Calculated properties

Formula  Symmetry  System  Method  Remark  Result
CaMg2Co9  R-3m  -  DFT (r2SCAN)  -  site moments (Ca) -0.13 μB; site moments (Mg) -0.11 μB
MgTe  F-43m  F at the Te position, under the most favorable growth conditions for the defect  r2SCAN+rVV10 with HSE06 band edges  -  formation energy with Fermi level at valence band top (charge +1) -0.04 eV; formation energy with Fermi level at valence band top (charge 0) 2.29 eV; formation energy with Fermi level at valence band top (charge -1) 4.68 eV; formation energy with Fermi level at valence band top (charge -2) 8.33 eV
Ca2Pt2Sn  Immm  -  DFT (r2SCAN)  -  absorption of a small sphere in water (400 to 700 nm) 24 μm²/μm³; absorption of a small sphere in water (700 to 1350 nm) 6.6 μm²/μm³
(InxRh1−x)2O3 (x = 0.25)  R-3c  statistically disordered mixed crystal  DFT (r2SCAN)  -  mean nearest neighbour distances (In–O) 2.16 Å; mean nearest neighbour distances (Rh–O) 2.06 Å
Cd2GeAs4 (001)/La2SiO5 (100) interface  -  -  r2SCAN+rVV10  -  work of separation 0.51 J/m²; shortest distance across 2.23 Å; interface dipole 1.23 eV
Li2HfO3  C2/c  Mg at the Li position, site multiplicity 4, Wyckoff letter e, coordinates 0 0.24 0.25  r2SCAN with HSE06 band edges  further charges may be stable  zero phonon line (hole capture at charge 0) 5.41 eV; relaxation energy (hole capture at charge 0) 1.33 eV; mean phonon energy (hole capture at charge 0) 64 meV; lower bound on the Huang Rhys factor (hole capture at charge 0) 20.7; classical barrier to nonradiative capture (hole capture at charge 0) 3.14 eV; emission peak if radiative (hole capture at charge 0) 4.09 eV
Mg2NiCr3S8  R-3m  -  r2SCAN + spin-orbit coupling  -  orbital moments (spins along c, Ni) 0.043 μB; orbital moments (spins along a, Ni) 0.040 μB
PbRhF6  R-3m  -  SevenNet-0 (machine-learned potential)  without LO-TO splitting  highest zone-center phonon 564 cm⁻¹